Computed values

| crystal | space group | theory | remark | result |
|---|---|---|---|---|
| WOI3 | No. 136 | r²SCAN+U+rVV10 | - | Néel point 47 K; TMF 102 K; paramagnetic Curie–Weiss temperature 88 K; magnon bandwidth 98 meV; spin-wave velocity vsw (maximum) 6.4 km/s; lowest spin-wave speed c_min 3.6 km/s |
| Ba2MnTaO6 | No. 15 | r²SCAN+U | - | Néel point 43 K; TMF 85 K; paramagnetic Curie–Weiss temperature 28 K; magnon bandwidth 21 meV; spin-wave velocity vsw (maximum) 7.1 km/s; lowest spin-wave speed c_min 0.97 km/s |
| Li2NiMn(PO4)2 | No. 11 | r²SCAN+U | - | Néel point 36 K; TMF 53 K; paramagnetic Curie–Weiss temperature -40 K; magnon bandwidth 14 meV; spin-wave velocity vsw (maximum) 2.4 km/s; lowest spin-wave speed c_min 1.5 km/s |
| AuRuF6 | No. 12 | r²SCAN+rVV10 | - | Néel point 15 K; TMF 24 K; paramagnetic Curie–Weiss temperature -16 K; magnon bandwidth 5.0 meV; spin-wave velocity vsw (maximum) 3.0 km/s; lowest spin-wave speed c_min 0.77 km/s |
| ZnFe2F6 | No. 136 | r²SCAN+U | - | Néel point 15 K; TMF 31 K; paramagnetic Curie–Weiss temperature -33 K; magnon bandwidth 4.0 meV; spin-wave velocity vsw (maximum) 1.4 km/s; lowest spin-wave speed c_min 0.30 km/s |
| MgZr2TiN | No. 123 | r2SCAN meta-GGA | - | Néel point 65 K; TMF 126 K; paramagnetic Curie–Weiss temperature 89 K; magnon bandwidth 159 meV; spin-wave velocity vsw (maximum) 22 km/s; lowest spin-wave speed c_min 6.7 km/s |
| TlSrLaCuO5 | P4mm | r2SCAN meta-GGA | - | Néel point 249 K; TMF 428 K; paramagnetic Curie–Weiss temperature -270 K; magnon bandwidth 506 meV; spin-wave velocity vsw (maximum) 160 km/s; lowest spin-wave speed c_min 34 km/s |
| NiTeO4 | No. 10 | r²SCAN+U+rVV10 | - | Néel point 19 K; TMF 32 K; paramagnetic Curie–Weiss temperature -10 K; magnon bandwidth 13 meV; spin-wave velocity vsw (maximum) 4.3 km/s; lowest spin-wave speed c_min 0.35 km/s |
| TlCu2O4 | No. 15 | r2SCAN meta-GGA | Some of its fitted couplings may be false, so none of these values can be relied on | Néel point 48 K; TMF 79 K; paramagnetic Curie–Weiss temperature -48 K; magnon bandwidth 53 meV; spin-wave velocity vsw (maximum) 19 km/s; lowest spin-wave speed c_min 9.8 km/s |
| K4Ni3O6 | No. 1 | r²SCAN+U | - | Néel point 3.1 K; TMF 13 K; paramagnetic Curie–Weiss temperature -1.7 K; magnon bandwidth 8.9 meV; spin-wave velocity vsw (maximum) 2.9 km/s; lowest spin-wave speed c_min 0.42 km/s |
| Na3Mg2MoO6 | No. 12 | r²SCAN+U | - | Néel point 12 K; TMF 17 K; paramagnetic Curie–Weiss temperature 11 K; magnon bandwidth 16 meV; spin-wave velocity vsw (maximum) 2.3 km/s; lowest spin-wave speed c_min 0.87 km/s |
| Y2ZrZn | P4/mmm | r2SCAN meta-GGA | The state that began with all its spins parallel has lost its moments, and lies 27 meV per spin above this order in r2SCAN, which is far less than parallel spins do in the model. So its spins don't follow the model, and none of these values can be relied on | Néel point 266 K; TMF 407 K; paramagnetic Curie–Weiss temperature -333 K; magnon bandwidth 251 meV |
| Pb2V5O12 | No. 13 | r²SCAN+U | - | Néel point 18 K; TMF 48 K; paramagnetic Curie–Weiss temperature 6.4 K; magnon bandwidth 43 meV; spin-wave velocity vsw (maximum) 6.1 km/s; lowest spin-wave speed c_min 0.88 km/s |
| Ti2Co3Ga2 | No. 166 | r2SCAN meta-GGA | - | Néel point 107 K |
| CsSnMoF6 | No. 74 | r²SCAN+U | - | Néel point 2.1 K; TMF 2.9 K; paramagnetic Curie–Weiss temperature -2.5 K; magnon bandwidth 0.52 meV; spin-wave velocity vsw (maximum) 0.30 km/s; lowest spin-wave speed c_min 0.22 km/s |
| Ca2VO4 | P21/c | r²SCAN+U | - | Néel point 4.6 K; TMF 16 K; paramagnetic Curie–Weiss temperature -11 K; magnon bandwidth 7.4 meV; spin-wave velocity vsw (maximum) 2.9 km/s; lowest spin-wave speed c_min 0.89 km/s |